TiIr3Al2 (P4/mmm, tetragonal) | r2SCAN | Re ε_r at 633 nm wavelength 6.1 | imaginary dielectric function ε_2(633 nm) 16
Ca3Pd6Al2 (Im-3m, cubic) | r2SCAN | bulk modulus K 87 GPa